Simulation summary

With r2SCAN+U, we obtain for tetragonal manganese(II) hexafluoroarsenate (space group I4̄2d) a K0 of 20 GPa. Calculations on triclinic C₁₆H₁₂F₃NO₃ (space group P1̄) with r2SCAN+rVV10 shifted to the HSE06 gap yield a lowest photon energy with direct absorption coefficient α_dir ≥ 10 μm⁻¹ of 3.08 eV, a coefficient of direct absorption for 589 nm light of 0.00 per μm and an ideal solar cell efficiency η (thickness L = 0.5 μm, direct absorption) of 4.6 %. With r2SCAN, we obtain for hexagonal CeNiP (space group P6₃/mmc) a P 3p PDOS per atom integrated over occupied states of 3.8 and a barycentre of the filled part of the P 3p band referenced to the Fermi energy of -3.72 eV. With r2SCAN, we obtain for monoclinic ScRhO₃ (space group P2₁/c) a modulus of rigidity of 79.0 GPa, an E-modulus of 211 GPa, a Poisson's ratio ν of 0.34, a theoretical density of 6.22 g/cm³, a bulk modulus −V(∂P/∂V) of 211 GPa and a universal anisotropy of 0.41. With HSE06, we obtain for C7H14CuN4S2 (space group P21) a maximum absolute local magnetic moment on Cu (atomic-sphere integration) of 0.70 Bohr magnetons. Calculations on monoclinic Tl₃Sc₂VS₆ (space group C2/m) with HSE06 yield a computed Eg (direct) of 1.23 eV and a computed energy gap including spin-orbit interaction of 1.00 eV. Calculations on hexagonal Ba₄RhCu₂Zn (space group P6̄m2) with r2SCAN+rVV10 yield an E above hull of 39 meV atom⁻¹, a cohesion energy of 3.21 eV atom⁻¹ and a theoretical density of 4.93 g/cm³. With r2SCAN, we obtain for monoclinic ordered AgGa₁.₅Al₀.₅ (space group C2/m) an Al 3p PDOS per atom integrated over occupied states of 2.1 and a barycentre of the filled part of the Al 3p band referenced to the Fermi energy of -4.45 eV. With HSE06, we obtain for Ba3La (space group Pm-3m) a mean atomic volume of 56.8 Å³ per atom. Calculations on Ni2Rh (space group Immm) with r2SCAN yield an intensity reflection coefficient at 450 nm of 70 %, an intensity reflection coefficient at 550 nm of 69 %, an intensity reflection coefficient at 633 nm of 71 % and an intensity reflection coefficient at 650 nm of 71 %. Calculations on the Ag_Zn-Hᵢ associate in cubic zinc sulfide with HSE06 yield an E_bind (Ag_Zn (q = 0) + Hᵢ (q = +1) ⇌ (Ag_Zn–Hᵢ) (q = +1), isolated defects minus complex) of 0.60 eV, an E_bind (Ag_Zn (q = -1) + Hᵢ (q = +1) ⇌ (Ag_Zn–Hᵢ) (q = 0), isolated defects minus complex) of 1.12 eV and an E_bind (Ag_Zn (q = -1) + Hᵢ (q = -1) ⇌ (Ag_Zn–Hᵢ) (q = -2), isolated defects minus complex) of -0.49 eV. With HISS, we obtain for rhombohedral Mn₂V₃AlS₈ (space group R3̄m) a largest atomic spin magnetic moment of 4.479 Bohr magnetons. With r2SCAN+U, we obtain for monoclinic Ca₃Cu₃(AsO₄)₄ (space group C2) an E above hull of 21 meV atom⁻¹ and a theoretical density of 4.09 g/cm³. With PBEsol, we obtain for CaZrSeO6 (space group P312) (+1.6% biaxial strain in the (11-20) plane, other dimensions held) an electron effective mass of 0.55 m0. Calculations on K2PtCl6-type rubidium hexachlorotellurate with r2SCAN+rVV10 yield an n-type DOS effective mass of 1.5 m0, an effective DOS Nc (T = 300 K) of 4.4e+19 cm^-3, an energy separation to the next conduction band of 0.91 eV, a hole effective mass mh* of 2.0 m0, a hole density-of-states effective mass of 8.5 m0 and a hole effective density of states (Nv) at 300 K of 6.3e+20 cm^-3. With r2SCAN with HSE06 band edges, we obtain for the Er_Zr defect in ferroelectric orthorhombic zirconia (defect formation energy minimized over growth conditions) a formation energy (charge +1, Fermi level at VBM) of 1.10 eV, a formation energy (charge 0, Fermi level at VBM) of 1.83 eV and a formation energy (charge -1, Fermi level at VBM) of 2.57 eV.